At the r2SCAN level, intermetallic SrPdAuGa2 in P4/nmm, no. 129 shows an energy above the hull (EAH) of 31 meV atom⁻¹, a cohesive energy per atom of 3.68 eV per atom, a density of states at the Fermi level of 0.47 per eV per atom, an unenhanced Sommerfeld coefficient γ of 5.50 mJ/(mol K²), a volumetric mass density of 8.51 g cm⁻³ and a SOC-corrected formation energy of -0.685 eV per atom.
At the r2SCAN level, the palladium tin bismuth phosphide Pd7SnBi2P2 in I4/mmm, no. 139 shows an energy above the hull (EAH) of 49 meV atom⁻¹, a cohesive energy per atom of 4.02 eV per atom, a density of states at the Fermi level of 0.33 per eV per atom, an unenhanced Sommerfeld coefficient γ of 9.4 mJ/(mol K²), a volumetric mass density of 9.72 g cm⁻³ and a SOC-corrected formation energy of -0.396 eV per atom.
According to r2SCAN, intermetallic PdCuAg14 in Amm2, no. 38 has an energy above the hull (EAH) of 30 meV atom⁻¹, a cohesive energy per atom of 3.00 eV per atom, a density of states at the Fermi level of 0.30 per eV per atom, an unenhanced Sommerfeld coefficient γ of 11.2 mJ/(mol K²) and a volumetric mass density of 10.38 g cm⁻³.
According to r2SCAN+rVV10, RhBi3Te in P21/m has an energy above the hull (EAH) of 105 meV atom⁻¹, a cohesive energy per atom of 3.35 eV per atom, a density of states at the Fermi level of 0.51 per eV per atom, an unenhanced Sommerfeld coefficient γ of 6.05 mJ/(mol K²), a volumetric mass density of 9.82 g cm⁻³ and a SOC-corrected formation energy of -0.106 eV per atom.
At the r2SCAN level, the barium ruthenium germanide BaRu2Ge2 in I4/mmm, no. 139 shows an energy above the hull (EAH) of 26 meV atom⁻¹, a cohesive energy per atom of 4.99 eV per atom, a density of states at the Fermi level of 0.37 per eV per atom, an unenhanced Sommerfeld coefficient γ of 4.30 mJ/(mol K²) and a volumetric mass density of 7.56 g cm⁻³.
According to r2SCAN+U+rVV10, the rubidium indium chromium iodide Rb2InCrI6 in I4/m, no. 87 has an energy above the hull (EAH) of 45 meV atom⁻¹, a density of states at the Fermi level of 0.10 per eV per atom, an unenhanced Sommerfeld coefficient γ of 2.3 mJ/(mol K²), a volumetric mass density of 4.62 g cm⁻³ and a SOC-corrected formation energy of -0.990 eV per atom.
According to r2SCAN, intermetallic Rb3Na4Au4 in Immm, no. 71 has an energy above the hull (EAH) of 28 meV atom⁻¹, a cohesive energy per atom of 2.09 eV per atom, a density of states at the Fermi level of 0.35 per eV per atom, an unenhanced Sommerfeld coefficient γ of 9.0 mJ/(mol K²), a volumetric mass density of 5.47 g cm⁻³ and a SOC-corrected formation energy of -0.226 eV per atom.
According to r2SCAN, intermetallic Hf5GaSn3 in P6_3/mcm, no. 193 has an energy above the hull (EAH) of 0.0 meV atom⁻¹, a cohesive energy per atom of 5.47 eV per atom, a density of states at the Fermi level of 0.53 per eV per atom, an unenhanced Sommerfeld coefficient γ of 11.16 mJ/(mol K²), a volumetric mass density of 11.78 g cm⁻³ and a SOC-corrected formation energy of -0.533 eV per atom.
According to r2SCAN, intermetallic GdNiSn in Pnma, no. 62 has an energy above the hull (EAH) of 0.0 meV atom⁻¹, a cohesive energy per atom of 4.63 eV per atom, a density of states at the Fermi level of 0.63 per eV per atom, an unenhanced Sommerfeld coefficient γ of 4.47 mJ/(mol K²), a volumetric mass density of 8.97 g cm⁻³ and a SOC-corrected formation energy of -0.655 eV per atom.
According to r2SCAN, intermetallic TiGa2Al in I-4m2, no. 119 has an energy above the hull (EAH) of 0.0 meV atom⁻¹, a cohesive energy per atom of 3.92 eV per atom, a density of states at the Fermi level of 0.34 per eV per atom, an unenhanced Sommerfeld coefficient γ of 3.20 mJ/(mol K²) and a volumetric mass density of 5.75 g cm⁻³.
According to r2SCAN, Sc10Ge3As3 in P-62m has an energy above the hull (EAH) of 3 meV atom⁻¹, a cohesive energy per atom of 4.86 eV per atom, a density of states at the Fermi level of 0.63 per eV per atom, an unenhanced Sommerfeld coefficient γ of 23.8 mJ/(mol K²) and a volumetric mass density of 4.69 g cm⁻³.
At the r2SCAN level, Hf3ZnIn2 in P4/mmm shows an energy above the hull (EAH) of 30 meV atom⁻¹, a cohesive energy per atom of 4.46 eV per atom, a density of states at the Fermi level of 0.54 per eV per atom, an unenhanced Sommerfeld coefficient γ of 7.62 mJ/(mol K²), a volumetric mass density of 11.42 g cm⁻³ and a SOC-corrected formation energy of -0.234 eV per atom.
At the r2SCAN level, the yttrium niobium germanide YNbGe in I4/mmm, no. 139 shows an energy above the hull (EAH) of 31 meV atom⁻¹, a cohesive energy per atom of 5.53 eV per atom, a density of states at the Fermi level of 0.57 per eV per atom, an unenhanced Sommerfeld coefficient γ of 4.05 mJ/(mol K²) and a volumetric mass density of 6.67 g cm⁻³.
At the r2SCAN level, the silver titanium fluoride Ag6TiF12 in R-3, no. 148 shows an energy above the hull (EAH) of 7 meV atom⁻¹, a cohesive energy per atom of 3.60 eV per atom, a density of states at the Fermi level of 0.44 per eV per atom, an unenhanced Sommerfeld coefficient γ of 19.6 mJ/(mol K²) and a volumetric mass density of 5.44 g cm⁻³.
According to r2SCAN, La5RuSn2 in Pbam has an energy above the hull (EAH) of 0.0 meV atom⁻¹, a cohesive energy per atom of 4.77 eV per atom, a density of states at the Fermi level of 0.86 per eV per atom, an unenhanced Sommerfeld coefficient γ of 16.24 mJ/(mol K²), a volumetric mass density of 6.71 g cm⁻³ and a SOC-corrected formation energy of -0.714 eV per atom.
According to r2SCAN+rVV10, La4AsS3 in Pm-3m has an energy above the hull (EAH) of 2 meV atom⁻¹, a cohesive energy per atom of 5.97 eV per atom, a density of states at the Fermi level of 0.46 per eV per atom, an unenhanced Sommerfeld coefficient γ of 8.72 mJ/(mol K²) and a volumetric mass density of 5.73 g cm⁻³.